| Crystal | Symmetry | Case | Theory | Remark | Result |
|---|---|---|---|---|---|
| Ca(N3)2 | Fddd | negative charge carriers (e⁻) | r2SCAN with spin–orbit coupling | - | Seebeck coefficient at 300 K (doping 1e+18 per cm³) -493 μV/K; Seebeck coefficient at 300 K (doping 1e+19 per cm³) -298 μV/K; Seebeck coefficient at 300 K (doping 1e+20 per cm³) -125 μV/K; Seebeck coefficient at 300 K (doping 1e+21 per cm³) -53 μV/K |
| K3ScV2O8 | P-3m1 | mobile holes (h⁺) | r2SCAN with spin–orbit coupling | - | Seebeck coefficient at 300 K (doping 1e+18 per cm³) 756 μV/K; Seebeck coefficient at 300 K (doping 1e+19 per cm³) 558 μV/K; Seebeck coefficient at 300 K (doping 1e+20 per cm³) 361 μV/K; Seebeck coefficient at 300 K (doping 1e+21 per cm³) 170 μV/K |
| La2O2Se | P-3m1 | negative charge carriers (e⁻) | r2SCAN with spin–orbit coupling | - | Seebeck coefficient at 300 K (doping 1e+18 per cm³) -571 μV/K; Seebeck coefficient at 300 K (doping 1e+19 per cm³) -374 μV/K; Seebeck coefficient at 300 K (doping 1e+20 per cm³) -191 μV/K; Seebeck coefficient at 300 K (doping 1e+21 per cm³) -71 μV/K |
| α-BeH2 | - | negative charge carriers (e⁻) | r2SCAN with spin–orbit coupling | - | Seebeck coefficient at 300 K (doping 1e+18 per cm³) -463 μV/K; Seebeck coefficient at 300 K (doping 1e+19 per cm³) -268 μV/K; Seebeck coefficient at 300 K (doping 1e+20 per cm³) -103 μV/K; Seebeck coefficient at 300 K (doping 1e+21 per cm³) -45 μV/K |
| Hg2CdTeSe2 | Cmc2_1 | mobile holes (h⁺) | r2SCAN with spin–orbit coupling | The undoped crystal's own electrons and holes change the coefficient by 10 μV/K or more up to 10¹⁹ per cm³ at 300 K, up to 10²⁰ at 600 K and up to 10²⁰ at 900 K, and the second set's often at heavier doping and lower temperature too. Those values, of which some even have their sign reversed, hang on the gap, and on giving electrons and holes the same relaxation time. r2SCAN usually makes a gap too narrow. HSE06 gives these bands a gap of 0.29 eV | Seebeck coefficient at 300 K (doping 1e+18 per cm³) -57 μV/K; Seebeck coefficient at 300 K (doping 1e+19 per cm³) 179 μV/K; Seebeck coefficient at 300 K (doping 1e+20 per cm³) 120 μV/K; Seebeck coefficient at 300 K (doping 1e+21 per cm³) 39 μV/K |
| BaSn2O2(OH)2 | P21/m | electrons | r2SCAN with spin–orbit coupling | - | Seebeck coefficient at 300 K (doping 1e+18 per cm³) -530 μV/K; Seebeck coefficient at 300 K (doping 1e+19 per cm³) -334 μV/K; Seebeck coefficient at 300 K (doping 1e+20 per cm³) -154 μV/K; Seebeck coefficient at 300 K (doping 1e+21 per cm³) -47 μV/K |
| Zn5Se4S | P3m1 | holes | r2SCAN with spin–orbit coupling | - | Seebeck coefficient at 300 K (doping 1e+18 per cm³) 387 μV/K; Seebeck coefficient at 300 K (doping 1e+19 per cm³) 200 μV/K; Seebeck coefficient at 300 K (doping 1e+20 per cm³) 103 μV/K; Seebeck coefficient at 300 K (doping 1e+21 per cm³) 39 μV/K |
| Zn2GaO2N | Cmc2_1 | negative charge carriers (e⁻) | HSE06 with spin–orbit coupling | - | Seebeck coefficient at 300 K (doping 1e+18 per cm³) -302 μV/K; Seebeck coefficient at 300 K (doping 1e+19 per cm³) -127 μV/K; Seebeck coefficient at 300 K (doping 1e+20 per cm³) -34 μV/K |